Computed values

[HSE06 with spin-orbit coupling where it matters, at 300 K] ilmenite-type magnesium metatitanate: m*_DOS,e (HSE06) = 16.43 m0
[HSE06 with spin-orbit coupling where it matters, at 300 K] chalcopyrite cadmium tin phosphide: m*_DOS,e (HSE06) = 0.09 m0